Simulation summary

[r2SCAN meta-GGA] tetragonal SrRu₈O₂₀ (#113): mean atomic volume = 12.3 Å3/atom